Simulation summary

At the PBEsol+DMFT level, an As-for-P substitution (As(P)) (next to 3 Cu and 6 Mn) in Mn3Cu9La2P7 [P-6] (substituted fraction x = 1/14) (remark: not the ground state) shows a maximum PM-phase persistent d-shell moment of 3.714 μB and a max. d-shell μ_inst of 3.826 μB.

At the r²SCAN level, Zr5CuSn3 [P63/mcm] shows a mass density of 7.65 g cm⁻³, a formation energy with respect to competing phases of -16 meV per atom, a cohesive energy of 5.28 eV/atom and an electronic density of states at the Fermi level N(EF) of 0.75 per eV per atom.

According to DFT-LDA, the CuGeSiP3 (010) surface [Cm] (7.5 Å thick) (remark: doubtful: the gap is so narrow that the bands may be crossed or inverted) has a calculated bandgap energy of 0.0 eV.

According to HSE, the Rh2LaSbAs (100) surface [P4/nmm] (8.8 Å thick) has an electronic DOS in a window of about ±0.2 eV centered on the Fermi energy of 0.310 states/eV per atom.

According to r²SCAN, Ti3ZrC2 [P-3m1] has a mean imaginary part of the interband dielectric function from 800 to 2500 nm of 28.

At the r²SCAN level, MoTbO4F [P2_1/c] shows an average on-site IFC (Tb) of 223 N/m, an average on-site IFC (Mo) of 946 N/m, an average on-site IFC (O) of 263 N/m and an average on-site IFC (F) of 104 N/m.

At the r²SCAN level, SnTi4 [P2_1/m] shows a V/N of 18 A^3/atom.

According to HSE06+BSE, zircon-type LuPO4 [I41/amd] (at 6 GPa) (remark: doubtful) has a binding energy Eb of the lowest-energy direct exciton of 2.110 eV, an E_opt (first bright exciton) of 6.273 eV and a n(589 nm) with excitonic effects of 1.847. When LuPO4 (I41/amd) at ambient pressure is measured, the refractive index is 1.855 (at 589 nm, along c).

At the r²SCAN level, Ba3Ge6O9N4 [P3] (remark: signs depend on the cell's orientation) shows an ionic Pockels coefficient r51 of 0.60 pm/V, an ionic Pockels coefficient r41 of 0.37 pm/V, an ionic Pockels coefficient r33 of 0.14 pm/V, an ionic Pockels coefficient r22 of 0.12 pm/V, an ionic Pockels coefficient r13 of 0.05 pm/V and an ionic Pockels coefficient r11 of 0.15 pm/V.

According to r2SCAN with HSE06 band edges, a N-for-O substitution (N(O)) in low-temperature monoclinic BiBaO3 [P2_1/c] (lattice site 4e (0.19, 0.25, 0.46), growth environment where the defect forms most readily) (remark: further charges may be stable) has a defect formation energy at mid-gap of 4.29 eV.

At the r2SCAN+rVV10 with HSE06 band edges level, B6O(0001) deposited on Si2N2O(110) shows a valence band discontinuity ΔEv (positive if higher in the film) of 0.59 eV and a conduction band discontinuity ΔEc (positive if higher in the film) of -3.25 eV.

According to r2SCAN+rVV10, NaTl3In2Br6 [C2/m] has an electric field gradient Vzz at Na of 0.38 ×10²¹ V/m², an EFG asymmetry parameter η at the Na site of 0.13, a magnitude of the Na quadrupole coupling constant of 0.955 MHz, a highest-frequency Na NQR line of 0.479 MHz, an electric field gradient Vzz at In of -1.12 ×10²¹ V/m² and an EFG asymmetry parameter η at the In site of 0.88.

According to r²SCAN, SrTe [P6_3/mmc] (+1.2% axial strain in the [11-20] direction) has an E(ε) − E(0) of 0.717 meV per atom and a uniaxial stress (tension positive) of 0.528 GPa.

At the r²SCAN level, InAu6Pd [Amm2] shows an Im ε_inter at ħω = 3 eV of 7.8 and an Im ε_inter at ħω = 5 eV of 5.1.

At the rev-vdW-DF2 level, SnNbHfS6 [P-31m] shows a calculated bandgap energy of 0.0 eV.

According to r²SCAN, the PbBa2 (20-1) surface [C2/m] has a surface energy σ of 0.5 J m⁻².

According to GGA-PBEsol, Rh3YB2 [P6/mmm] has a minimum optical phonon frequency ω_min at the Γ point (imaginary modes negative) of 95.20 cm^-1, an ab-plane electron-phonon resistivity at 300 K of 72.00 μΩ·cm, a phonon resistivity ρph parallel to c at T = 300 K of 11.98 μΩ·cm, an electron-phonon coupling parameter of 0.621 and an electron mean free path at 300 K of 5.468 nm.

At the r2SCAN with HSE06's shift level, amorphous 67Ta2O5–33La2O3 (mol%) (remark: a learned potential made the glass) shows a calculated Tauc optical gap of 4.916 eV and a n (λ = 633 nm) of 2.043.

At the r²SCAN level, Al3RuLa3Ge2 [P-62m] shows a ⟨q_Bader⟩(La) of 1.37 e, a ⟨q_Bader⟩(Ru) of -2.64 e, a ⟨q_Bader⟩(Al) of 0.67 e and a ⟨q_Bader⟩(Ge) of -1.74 e.

At the r2SCAN+rVV10 with HSE06 band edges level, a Pt vacancy defect (Vac(Pt)) in PtS2 [R-3m] (under the most favorable growth conditions for the defect) shows a defect formation energy at the valence band maximum (q = -4) of 9.85 eV.

At the r²SCAN level, InZnAgSc [F-43m] shows a nearest-neighbour Ag–In distance of 2.89 Å, a nearest-neighbour Sc–Ag distance of 2.89 Å and a nearest-neighbour Zn–In distance of 2.89 Å.

At the HSE level, PdP2 [C2/c] shows a net magnetic moment μ of 0.0 μ_B/atom.

At the r²SCAN level, ZnSr2Te3 [Pnma] shows a r²SCAN energy gap without spin-orbit interaction of 1.81 eV.

According to r2SCAN+D3(BJ), ZrYBa2O6 [C2/m] has an electronic DOS in a window of about ±0.4 eV centered on the Fermi energy of 0.925 states/eV per atom.